crystal & symmetry & method & imaginary part of the interband dielectric function at 0.5 eV & imaginary part of the interband dielectric function at 0.75 eV & imaginary part of the interband dielectric function at 1 eV & imaginary part of the interband dielectric function at 1.25 eV & imaginary part of the interband dielectric function at 1.5 eV & imaginary part of the interband dielectric function at 2 eV \\
\hline
CaMg2Ge & P4/nmm & r2SCAN meta-GGA & 21 & 14 & 10 & 17 & 19 & 24 \\
Y3RuCu2 & P4/mmm & r2SCAN meta-GGA & 58 & 30 & 25 & 20 & 16 & 15 \\